Computed values

Compound, Space group, Theory, Result, measured
Ca2Al(SO4)2ClF2·4H2O, I4/m, DFT (r2SCAN), gap slope with pressure 95.3 meV/GPa; calculated gap slope with log volume -4.21 eV; calculated least direct gap slope with log volume -3.92 eV; hydrostatic bulk modulus 44.1 GPa, -
C₁₃H₉CdNO₄, "C2/c, #15", r2SCAN+rVV10, gap slope with pressure -82.7 meV/GPa; calculated gap slope with log volume 0.95 eV; calculated least direct gap slope with log volume 0.77 eV; hydrostatic bulk modulus 11.4 GPa, -
Bi₂MnO₆Sc, "C2/c, #15", r2SCAN+U, gap slope with pressure -12.3 meV/GPa; calculated gap slope with log volume 1.11 eV; calculated least direct gap slope with log volume 0.42 eV; log moment slope with log volume 0.21; hydrostatic bulk modulus 90.5 GPa, -
B₆MnO₁₈Sr₆Y, "P1̄, #2", r2SCAN+U, gap slope with pressure 2.0 meV/GPa; calculated gap slope with log volume -0.17 eV; calculated least direct gap slope with log volume -0.25 eV; log moment slope with log volume 0.16; hydrostatic bulk modulus 85.0 GPa, -
double perovskite La₂MnO₆Ti, -, r2SCAN+U, gap slope with pressure -36.3 meV/GPa; calculated gap slope with log volume 5.75 eV; calculated least direct gap slope with log volume 5.87 eV; log moment slope with log volume 0.10; hydrostatic bulk modulus 158 GPa, -
Sb₂Se₄V, "C2/m, #12", r2SCAN+rVV10, gap slope with pressure -82.6 meV/GPa; calculated gap slope with log volume 1.82 eV; calculated least direct gap slope with log volume 2.06 eV; log moment slope with log volume 0.13; hydrostatic bulk modulus 22.1 GPa, -
MgZnFe4O8, R3m, r2SCAN+U, gap slope with pressure -10.4 meV/GPa; calculated gap slope with log volume 1.90 eV; calculated least direct gap slope with log volume -0.43 eV; log moment slope with log volume 0.08; hydrostatic bulk modulus 183 GPa, -
Ba₃NiO₉Ru₂, "P3̄m1, #164", r2SCAN+U, gap slope with pressure -3.3 meV/GPa; calculated gap slope with log volume 0.49 eV; calculated least direct gap slope with log volume 0.49 eV; log moment slope with log volume 0.25; hydrostatic bulk modulus 152 GPa, -
LiTl2InCl6, Fm-3m, r2SCAN+rVV10, gap slope with pressure 61.2 meV/GPa; calculated gap slope with log volume -1.95 eV; calculated least direct gap slope with log volume -2.00 eV; hydrostatic bulk modulus 31.8 GPa, -
BMnO₃, "P1̄, #2", r2SCAN+U, gap slope with pressure -9.5 meV/GPa; calculated gap slope with log volume 1.48 eV; calculated least direct gap slope with log volume 2.75 eV; log moment slope with log volume 0.21; hydrostatic bulk modulus 155 GPa, -
CoLa₂NiO₆, "P2₁/c, #14", r2SCAN+U, gap slope with pressure 2.1 meV/GPa; calculated gap slope with log volume -0.35 eV; calculated least direct gap slope with log volume -1.70 eV; log moment slope with log volume 0.73; hydrostatic bulk modulus 167 GPa, -
Cs3In2Br9, P63/mmc, r2SCAN+rVV10, gap slope with pressure -112 meV/GPa; calculated gap slope with log volume 1.72 eV; calculated least direct gap slope with log volume 1.72 eV; hydrostatic bulk modulus 15.4 GPa, -
K4Zn2GeSi, Amm2, DFT (r2SCAN), gap slope with pressure -41.4 meV/GPa; calculated gap slope with log volume 0.78 eV; calculated least direct gap slope with log volume 1.11 eV; hydrostatic bulk modulus 18.7 GPa, -
AsAuK₂, "Cmcm, #63", r2SCAN+rVV10, gap slope with pressure 4.7 meV/GPa; calculated gap slope with log volume -0.12 eV; calculated least direct gap slope with log volume 0.42 eV; hydrostatic bulk modulus 24.6 GPa, -
TlCu2IBr2, P21/m, r2SCAN+rVV10, gap slope with pressure -21.8 meV/GPa; calculated gap slope with log volume 0.45 eV; calculated least direct gap slope with log volume -0.02 eV; hydrostatic bulk modulus 20.8 GPa, -
C₄H₈Cl₃GaO, "P2₁/m, #11", r2SCAN+rVV10, gap slope with pressure 38.8 meV/GPa; calculated gap slope with log volume -0.42 eV; calculated least direct gap slope with log volume 0.64 eV; hydrostatic bulk modulus 10.9 GPa, -
CdHgS₂, "P4̄m2, #115", r2SCAN+rVV10, gap slope with pressure 27.9 meV/GPa; calculated gap slope with log volume -1.75 eV; calculated least direct gap slope with log volume -1.75 eV; hydrostatic bulk modulus 62.6 GPa, -
Ni3Ge2O5(OH)4, P31m, r2SCAN+U+rVV10, gap slope with pressure -44.4 meV/GPa; calculated gap slope with log volume 3.02 eV; calculated least direct gap slope with log volume 3.02 eV; log moment slope with log volume -0.01; hydrostatic bulk modulus 67.9 GPa, -
PtS2, R-3m, r2SCAN+rVV10, gap slope with pressure -160 meV/GPa; calculated gap slope with log volume 4.54 eV; calculated least direct gap slope with log volume 3.02 eV; hydrostatic bulk modulus 28.4 GPa, -
SrPb₂Br₆·5H₂O, "C2/c, #15", DFT (r2SCAN), gap slope with pressure 38.4 meV/GPa; calculated gap slope with log volume -0.84 eV; calculated least direct gap slope with log volume -1.67 eV; hydrostatic bulk modulus 21.8 GPa, -
CrF₃, "R3̄c, #167", r2SCAN+U, gap slope with pressure 38.0 meV/GPa; calculated gap slope with log volume -1.47 eV; calculated least direct gap slope with log volume -1.45 eV; log moment slope with log volume 0.01; hydrostatic bulk modulus 38.8 GPa, bulk modulus 29.2 GPa
F₆Rb₃Y, "Fm3̄m, #225", DFT (r2SCAN), gap slope with pressure 61.3 meV/GPa; calculated gap slope with log volume -1.98 eV; calculated least direct gap slope with log volume -2.13 eV; hydrostatic bulk modulus 32.4 GPa, -
Ba₃O₈Ti₂V, "P3̄m1, #164", r2SCAN+U, gap slope with pressure -25.4 meV/GPa; calculated gap slope with log volume 2.27 eV; calculated least direct gap slope with log volume 2.54 eV; log moment slope with log volume 0.10; hydrostatic bulk modulus 89.2 GPa, -
C₆H₉AsO₆, "R3c, #161", r2SCAN+rVV10, gap slope with pressure 2.4 meV/GPa; calculated gap slope with log volume -0.03 eV; calculated least direct gap slope with log volume 0.47 eV; hydrostatic bulk modulus 12.0 GPa, -